Calculated properties

crystal  symmetry  functional  result
MgAg2Zn  P4/mmm  LDA  density of states within about 0.4 eV of the Fermi energy 0.247 states/eV per atom
Y5Rh4Au  P4/mmm, tetragonal  r²SCAN  avg. Bader vol. (Y) 14.8 Å³; avg. Bader vol. (Rh) 25.9 Å³; avg. Bader vol. (Au) 28.5 Å³